We ran r2SCAN on CeNpN2Te (I4mm) and found that its formation enthalpy is -1.72 eV atom⁻¹.
When AlSc4Zr (P4/mmm, tetragonal) is calculated with r2SCAN, the formation enthalpy is -0.16 eV atom⁻¹.
When ScTi2As (Cmcm, orthorhombic) is calculated with r2SCAN, the formation enthalpy is -0.76 eV atom⁻¹.
We ran r²SCAN+rVV10 on Cu2ZrO4 (I41/a, tetragonal) and found that its formation enthalpy is -2.06 eV atom⁻¹.
We ran r2SCAN on ZrCuZn11 (C2/m, monoclinic) and found that its formation enthalpy is -0.18 eV atom⁻¹.
We ran r2SCAN on CaNi3Al2 (P6/mmm, hexagonal) and found that its formation enthalpy is -0.47 eV atom⁻¹.
When AuTeCl (P21/c, monoclinic) is calculated with r²SCAN+rVV10, the formation enthalpy is -0.39 eV atom⁻¹.
We ran r²SCAN+U on Zr15VO32 (P1, triclinic) and found that its formation enthalpy is -3.74 eV atom⁻¹.
When Ce2Ni2In (P4/mbm, tetragonal) is calculated with r2SCAN, the formation enthalpy is -0.45 eV atom⁻¹.
We ran r²SCAN+U on TiV2O6 (Cm, monoclinic) and found that its formation enthalpy is -2.65 eV atom⁻¹.
When LiLaRh2As2 (P-3m1) is calculated with r2SCAN, the formation enthalpy is -1.02 eV atom⁻¹.
When TaRu3 (Pm-3m) is calculated with r2SCAN, the formation enthalpy is -0.20 eV atom⁻¹.
We ran r2SCAN on Sr3GeO5 (I4/mcm, tetragonal) and found that its formation enthalpy is -2.77 eV atom⁻¹.
We ran r²SCAN+rVV10 on CrVO2(OH)2 (P21/c) and found that its formation enthalpy is -2.04 eV atom⁻¹.
When MgV4O10 (P-1, triclinic) is calculated with r²SCAN+U, the formation enthalpy is -2.50 eV atom⁻¹.
We ran r2SCAN on Al3Au4Zn (P4/mmm, tetragonal) and found that its formation enthalpy is -0.25 eV atom⁻¹.
When CsK2Au3 (P4/mmm) is calculated with LDA (remark: doubtful: it includes the strain energy of another functional's geometry), the formation enthalpy is -0.14 eV atom⁻¹.
When TaOsTe4 (Pmn21, orthorhombic) is calculated with r²SCAN+rVV10, the formation enthalpy is -0.28 eV atom⁻¹.
We ran MACE-MPA-0 (machine-learned potential) on Sn7Si2C3 (Cm, monoclinic) and found that its formation enthalpy is 0.58 eV atom⁻¹.
We ran r²SCAN+rVV10 on Ag2CdO(CO3) (Pmma, orthorhombic) and found that its formation enthalpy is -0.89 eV atom⁻¹.
When ordered Hf0.75Zr0.25O2 (Pm, monoclinic) is calculated with r²SCAN+D3(BJ) (remark: doubtful: it includes the strain energy of another functional's geometry), the formation enthalpy is -3.73 eV atom⁻¹.
When MgLaYAl (F-43m, cubic) is calculated with SCAN (remark: doubtful: it includes the strain energy of another functional's geometry), the formation enthalpy is -0.30 eV atom⁻¹.
We ran r2SCAN on Mn3CoAs4 (P2/m, monoclinic) and found that its formation enthalpy is -0.36 eV atom⁻¹.
We ran r²SCAN+U on KCoCl3 (P63/mmc, hexagonal) and found that its formation enthalpy is -1.53 eV atom⁻¹.
When MnCu6Ga2 (C2/m) is calculated with r2SCAN, the formation enthalpy is -0.04 eV atom⁻¹.
When ScFe2RuC (P4/mmm, tetragonal) is calculated with r2SCAN, the formation enthalpy is -0.15 eV atom⁻¹.
We ran r²SCAN+rVV10 on Sr4N2Cl (R-3m, rhombohedral) and found that its formation enthalpy is -1.31 eV atom⁻¹.
We ran r²SCAN+rVV10 on Ca3Br5Cl (Cmmm) and found that its formation enthalpy is -2.37 eV atom⁻¹.
We ran r²SCAN+rVV10 on Mg(IO3)Cl (Cmce, orthorhombic) and found that its formation enthalpy is -1.37 eV atom⁻¹.
When KNa(OH)2 (I4/mcm) is calculated with r2SCAN, the formation enthalpy is -1.43 eV atom⁻¹.
We ran r2SCAN on VCr2Ir5 (Immm, orthorhombic) and found that its formation enthalpy is -0.37 eV atom⁻¹.
When Nb6C5O (C2/m, monoclinic) is calculated with r2SCAN, the formation enthalpy is -0.90 eV atom⁻¹.